First-principles data

Formula, Space group, Functional, Result
SrY2S4, "C2/m, No. 12", r2SCAN meta-GGA, shear modulus 29 GPa; Young's modulus 73 GPa
NH4Li(H2PO4)2, "P2_1/c, No. 14", r2SCAN+rVV10, shear modulus 16.2 GPa; Young's modulus 42.2 GPa; Poisson ratio 0.30; density 2.06 g/cm³; hydrostatic bulk modulus 35.5 GPa; universal anisotropy index 1.7
SrPd3Si, P4/nmm, r2SCAN meta-GGA, shear modulus 41.9 GPa; Young's modulus 111 GPa; Poisson ratio 0.33; density 7.64 g/cm³; hydrostatic bulk modulus 105 GPa; universal anisotropy index 0.31
Nb5Ru6Pt, "Immm, No. 71", r2SCAN meta-GGA, shear modulus 83.2 GPa; Young's modulus 225 GPa; Poisson ratio 0.35; density 11.2 g/cm³; hydrostatic bulk modulus 255 GPa; universal anisotropy index 0.19
LiSr3NbO6, R-3c, r2SCAN meta-GGA, shear modulus 52.2 GPa; Young's modulus 134 GPa; Poisson ratio 0.28; density 4.92 g/cm³; hydrostatic bulk modulus 101 GPa; universal anisotropy index 0.27
La6Bi3Sb2Se, "C2/m, No. 12", r2SCAN+rVV10, shear modulus 33.1 GPa; Young's modulus 83.3 GPa; Poisson ratio 0.26; density 7.16 g/cm³; hydrostatic bulk modulus 57.6 GPa; universal anisotropy index 1.6
SrRuSi, "P4/nmm, No. 129", r2SCAN meta-GGA, shear modulus 28.8 GPa; Young's modulus 66.8 GPa; Poisson ratio 0.16; density 4.70 g/cm³; hydrostatic bulk modulus 18.0 GPa; universal anisotropy index 5.5
BiInS3, "P2_1/m, No. 11", r2SCAN+rVV10, shear modulus 22 GPa; Young's modulus 56 GPa